DFT results

r2SCAN+D3(BJ) predicts that Hf3S5Te [P3m1] (+3.6% biaxial strain in the (0001) plane, other dimensions held) has a mean nearest-neighbour distance of 2.603 Å, a minimum first-shell coordination distance d_min of S of 2.538 Å and a longest S bond length in the first coordination shell of 2.579 Å.